PdPt3Cu2 intermetallic (space group #164) was studied in r²SCAN, where its plasma frequency equals 6.69 eV, its rms band velocity at the Fermi level equals 5.70 ×10⁵ m/s, its λ × ρ_0 equals 7.32 ×10⁻¹⁶ Ω m², its lowest Drude plasma frequency equals 4.22 eV, its maximum Drude plasma frequency equals 7.63 eV and its best-axis ρλ equals 5.72 ×10⁻¹⁶ Ω m². Within r²SCAN, Cu3Se2 (copper selenide) (space group #160) is found to have a plasma frequency of 3.83 eV, an rms band velocity at the Fermi level of 4.25 ×10⁵ m/s, a λ × ρ_0 of 15.2 ×10⁻¹⁶ Ω m², a lowest Drude plasma frequency of 3.65 eV, a maximum Drude plasma frequency of 3.91 eV and a best-axis ρλ of 14.4 ×10⁻¹⁶ Ω m². Within r²SCAN, Ca3Zn8Sn3 intermetallic (space group #71) is found to have a plasma frequency of 4.61 eV, an rms band velocity at the Fermi level of 6.80 ×10⁵ m/s, a λ × ρ_0 of 16.8 ×10⁻¹⁶ Ω m², a lowest Drude plasma frequency of 3.36 eV, a maximum Drude plasma frequency of 5.46 eV and a best-axis ρλ of 12.2 ×10⁻¹⁶ Ω m². Within r²SCAN, Eu2Ni12P7 (europium nickel phosphide) (space group #174) is found to have a plasma frequency of 2.14 eV, an rms band velocity at the Fermi level of 1.72 ×10⁵ m/s, a λ × ρ_0 of 20.5 ×10⁻¹⁶ Ω m², a lowest Drude plasma frequency of 1.51 eV, a maximum Drude plasma frequency of 3.03 eV and a best-axis ρλ of 11.1 ×10⁻¹⁶ Ω m². Ra3Al2Ge2 (radium aluminum germanide) (space group #71) was studied in r²SCAN, where its plasma frequency equals 2.05 eV, its rms band velocity at the Fermi level equals 3.86 ×10⁵ m/s, its λ × ρ_0 equals 47.2 ×10⁻¹⁶ Ω m², its lowest Drude plasma frequency equals 0.58 eV, its maximum Drude plasma frequency equals 2.83 eV and its best-axis ρλ equals 25.7 ×10⁻¹⁶ Ω m². Bi2Ir2O7 pyrochlore was studied in r²SCAN, where its plasma frequency equals 2.74 eV, its rms band velocity at the Fermi level equals 3.23 ×10⁵ m/s and its λ × ρ_0 equals 22.4 ×10⁻¹⁶ Ω m². Within r²SCAN, Sc2PdAgGa4 (space group Amm2) is found to have a plasma frequency of 3.33 eV, an rms band velocity at the Fermi level of 5.14 ×10⁵ m/s, a λ × ρ_0 of 25.7 ×10⁻¹⁶ Ω m², a lowest Drude plasma frequency of 2.39 eV, a maximum Drude plasma frequency of 3.72 eV and a best-axis ρλ of 19.8 ×10⁻¹⁶ Ω m². CaPtAu intermetallic (space group #74) was studied in r²SCAN, where its plasma frequency equals 3.85 eV, its rms band velocity at the Fermi level equals 6.35 ×10⁵ m/s, its λ × ρ_0 equals 22.0 ×10⁻¹⁶ Ω m², its lowest Drude plasma frequency equals 3.53 eV, its maximum Drude plasma frequency equals 4.10 eV and its best-axis ρλ equals 20.7 ×10⁻¹⁶ Ω m². Within r²SCAN, Cu4Ge (copper germanide) (space group #74) is found to have a plasma frequency of 6.37 eV, an rms band velocity at the Fermi level of 8.22 ×10⁵ m/s, a λ × ρ_0 of 10.6 ×10⁻¹⁶ Ω m², a lowest Drude plasma frequency of 5.88 eV, a maximum Drude plasma frequency of 6.90 eV and a best-axis ρλ of 9.18 ×10⁻¹⁶ Ω m². Within r²SCAN, Nb4BTe5 (space group C2/m) is found to have a plasma frequency of 2.18 eV, an rms band velocity at the Fermi level of 3.85 ×10⁵ m/s, a λ × ρ_0 of 42.5 ×10⁻¹⁶ Ω m², a lowest Drude plasma frequency of 0.98 eV, a maximum Drude plasma frequency of 3.38 eV and a best-axis ρλ of 19.1 ×10⁻¹⁶ Ω m². Within r²SCAN, Ti8Sn2Sb (titanium tin antimonide) (space group #12) is found to have a plasma frequency of 1.28 eV, an rms band velocity at the Fermi level of 1.49 ×10⁵ m/s, a λ × ρ_0 of 50.3 ×10⁻¹⁶ Ω m², a lowest Drude plasma frequency of 0.99 eV, a maximum Drude plasma frequency of 1.68 eV and a best-axis ρλ of 32.3 ×10⁻¹⁶ Ω m². Ba8AgN2 (barium silver nitride) (space group #12) was studied in r2SCAN+rVV10, where its plasma frequency equals 1.30 eV, its rms band velocity at the Fermi level equals 2.37 ×10⁵ m/s, its λ × ρ_0 equals 76.4 ×10⁻¹⁶ Ω m², its lowest Drude plasma frequency equals 1.11 eV, its maximum Drude plasma frequency equals 1.59 eV and its best-axis ρλ equals 55.4 ×10⁻¹⁶ Ω m². Within r²SCAN, La2YCu6 (space group P6/mmm) is found to have a plasma frequency of 4.88 eV, an rms band velocity at the Fermi level of 5.50 ×10⁵ m/s, a λ × ρ_0 of 12.1 ×10⁻¹⁶ Ω m², a lowest Drude plasma frequency of 4.28 eV, a maximum Drude plasma frequency of 5.15 eV and a best-axis ρλ of 11.3 ×10⁻¹⁶ Ω m². Ca2La2In2N (calcium lanthanum indium nitride) (space group #141) was studied in r²SCAN, where its plasma frequency equals 2.32 eV, its rms band velocity at the Fermi level equals 3.63 ×10⁵ m/s, its λ × ρ_0 equals 35.7 ×10⁻¹⁶ Ω m², its lowest Drude plasma frequency equals 1.33 eV, its maximum Drude plasma frequency equals 2.68 eV and its best-axis ρλ equals 26.1 ×10⁻¹⁶ Ω m². Within r²SCAN, YHf4S8 (space group R-3m) is found to have a plasma frequency of 3.65 eV, an rms band velocity at the Fermi level of 6.47 ×10⁵ m/s, a λ × ρ_0 of 24.5 ×10⁻¹⁶ Ω m², a lowest Drude plasma frequency of 2.11 eV, a maximum Drude plasma frequency of 4.21 eV and a best-axis ρλ of 18.3 ×10⁻¹⁶ Ω m². TiPd6Al2 intermetallic (space group #12) was studied in r²SCAN, where its plasma frequency equals 3.91 eV, its rms band velocity at the Fermi level equals 4.43 ×10⁵ m/s, its λ × ρ_0 equals 15.4 ×10⁻¹⁶ Ω m², its lowest Drude plasma frequency equals 3.42 eV, its maximum Drude plasma frequency equals 4.15 eV and its best-axis ρλ equals 14.1 ×10⁻¹⁶ Ω m².